DFT results

[optB88-vdW] cubic Ni7Zn (space group Fm-3m, #225): volume of the unit cell = 354.2 Å³, number of atoms in the cell = 32
[vdW-DF-cx] trigonal Ca6LaN2 (space group P-3m1, #164): volume of the unit cell (Z = 1) = 264.4 Å³